Computed values

With VASP (PBEsol), we obtain for 4H-SiC, doped with 10^20.2 cm⁻³ Al and 10^19 cm⁻³ N, grown at 1600 °C with anion share 1 a base-10 logarithm of the hole concentration per cm³ of 19.71, an EA − EV of 0.160 eV, a base-10 logarithm of the compensating charge per cubic centimeter of 18.18 and a dopant chemical potential relative to saturation of 0.0352 eV.

With our DFT code (r2SCAN), we obtain for a crystal of ZnTe grown at anion share 0.95 and a temperature of 1000 °C, with sodium doping of 10^17 per cm³ a base-10 logarithm of the hole concentration per cm³ of 19.38, an EA − EV of 0.0447 eV, a log10 dopant solubility [cm^-3] of 18.95 and a dopant chemical potential relative to saturation of -0.495 eV.

Calculations on SnSe, doped with 10^19 cm⁻³ Na, grown at 700 °C with anion share 1 with our DFT code (r2SCAN) yield a base-10 logarithm of the hole concentration per cm³ of 20.40, an EA − EV of 0.00104 eV, a base-10 logarithm of the compensating charge per cubic centimeter of 15.63 and a dopant chemical potential relative to saturation of -0.428 eV.

With VASP (PBEsol), we obtain for a crystal of WSe2 grown at anion share 0.1 and a temperature of 1100 °C, with arsenic doping of 10^18 per cm³ a base-10 logarithm of the hole concentration per cm³ of 17.78, an EA − EV of 0.0789 eV, a log10 dopant solubility [cm^-3] of 20.11 and a dopant chemical potential relative to saturation of -0.761 eV.